Computed values

With rigid-ion Morse (force field), we obtain for BaCu2O2 in I41/amd (remark: doubtful: it relaxed to a cell whose proportions differ from the given one's by over 8%) a cell volume V (20 atoms) of 320.9 Å³ and a volume per atom of 16.04 Å³.
Calculations on TiReTc in P4/mmm, #123 with r2SCAN yield a cell volume V of 88.62 Å³ and a number of atoms in the cell of 6.
With r2SCAN+rVV10, we obtain for MgZnSeS in P3m1 a cell volume V of 90.20 Å³ and a number of formula units Z of 1.
Calculations on TiZn2Ge in P4/mmm, #123 with PBEsol yield a cell volume V of 57.68 Å³ and a number of formula units Z of 1.
Calculations on ScGaO3 in R32 with PET-OMAD-S (machine-learned potential) yield a cell volume V (hexagonal axes, Z = 6) of 319.4 Å³.
With LDA, we obtain for In2TeSeH2 in P-6m2, #187 a cell volume V of 101.8 Å³ and a number of atoms in the cell of 6.
Calculations on ZnCSe3 in R-3c, #167 with r2SCAN yield a cell volume V (hexagonal axes) of 614.4 Å³ and a number of atoms in the cell of 30.
Calculations on K4SnP2 in R-3m, #166 with PBEsol yield a cell volume V (hexagonal axes, 21 atoms) of 751.9 Å³.
With PBEsol, we obtain for LiRuGe in P4/nmm a cell volume V (Z = 2) of 96.30 Å³.
Calculations on SiBi4Te7 in P-3m1, #164 with rev-vdW-DF2 yield a cell volume V of 395.5 Å³, a number of atoms in the cell of 12 and a volume per atom of 32.96 Å³.
With RPBE, we obtain for CdZnAl4O8 in F-43m a cell volume V of 593.1 Å³ and a number of atoms in the cell of 56.
With PBEsol, we obtain for Sc2NaInSe4 in P2/m, #10 a cell volume V (8 atoms) of 188.3 Å³.
Calculations on IrPd in R-3m, #166 with PBE yield a cell volume V (hexagonal axes, Z = 6) of 178.1 Å³ and a volume per atom of 14.84 Å³.
Calculations on CaGa2As2 in R-3m with PBEsol yield a cell volume V (hexagonal axes) of 339.4 Å³ and a number of atoms in the cell of 15.
Calculations on SrCaGe in Pnma, #62 with SevenNet-l3i5 (machine-learned potential) yield a cell volume V (Z = 4) of 371.7 Å³.
Calculations on SmRu2Si2 in I4/mmm, #139 with r2SCAN yield a cell volume V (10 atoms) of 169.4 Å³ and a volume per atom of 16.94 Å³.
With PET-MAD-S 1.6+D3(BJ) (machine-learned potential), we obtain for RuSn2 in P42/mnm, #136 a cell volume V (Z = 2) of 139.9 Å³.
Calculations on CsCo2ScCl8 in C2/m, #12 with r2SCAN+U+rVV10 yield a cell volume V (Z = 2) of 670.1 Å³.
Calculations on Pd3Se in Cmcm, #63 with PBEsol yield a cell volume V of 253.9 Å³, a number of formula units Z of 4 and a volume per atom of 15.87 Å³.
With r2SCAN+SOC, we obtain for Cd3S2Se in R3m, #160 a cell volume V (hexagonal axes) of 476.7 Å³ and a number of formula units Z of 3.
With MACE-MPA-0 (machine-learned potential), we obtain for platinum(IV) selenide (PtSe2) in Pa-3, #205 a cell volume V of 239.7 Å³, a number of formula units Z of 4 and a volume per atom of 19.98 Å³.
With SG4, we obtain for LiTaRuSi in F-43m, #216 a cell volume V of 214.5 Å³ and a number of formula units Z of 4.
Calculations on Co2TaGa in Fm-3m, #225 with PBE yield a cell volume V of 211.2 Å³ and a number of atoms in the cell of 16.
Calculations on ScGa2AlO6 in R3, #146 with PET-OMAD-S (machine-learned potential) yield a cell volume V (hexagonal axes, 30 atoms) of 294.8 Å³.
With PET-OMAD-S (machine-learned potential), we obtain for copper zinc tin sulphide (Cu2ZnSnS4) in I-42m, #121 a cell volume V (Z = 2) of 310.3 Å³.
With AFQMC, we obtain for dilithium oxide (Li2O) in Fm-3m, #225 a cell volume V (Z = 4) of 96.50 Å³.
Calculations on SrAlSi in P-6m2, #187 with PBEsol yield a cell volume V of 72.50 Å³ and a number of formula units Z of 1.
Calculations on AuGeBi in P3m1, #156 with LDA yield a cell volume V of 68.10 Å³ and a number of atoms in the cell of 3.
Calculations on PdZn in P213, #198 with r2SCAN+rVV10 yield a cell volume V of 113.2 Å³, a number of atoms in the cell of 8 and a volume per atom of 14.16 Å³.
With r2SCAN+D3(BJ), we obtain for HfZrTiS6 in R3, #146 a cell volume V (hexagonal axes) of 577.6 Å³ and a number of atoms in the cell of 27.
With EAM (force field), we obtain for Cu5Al3 in P3m1, #156 a cell volume V of 110.2 Å³, a number of formula units Z of 1 and a volume per atom of 13.77 Å³.
With r2SCAN, we obtain for Lu2Co15Cu2 in C2/m, #12 a cell volume V (38 atoms) of 474.2 Å³.